Computed values

Task: estimate the r2SCAN meta-GGA result for Be2ZrGeN4 (I-42m, no. 121).
Answer: unit cell volume 163.2 Å³, number of atoms in the cell 16 and volume per atom 10.20 Å³

Q: What does rVV10 give for SbSeCl (P21/m)?
A: The unit cell volume is 173.7 Å³, the number of atoms in the cell is 6 and the volume per atom is 28.95 Å³.

Task: estimate the TM result for BaBe2PAs (I4mm, no. 107).
Answer: unit-cell volume 183.6 Å³ and number of atoms in the cell 10

Q: What does HSE06 hybrid DFT give for RbNaCu2H4 (F-43m)?
A: The unit-cell volume is 442.3 Å³ and the number of atoms in the cell is 32.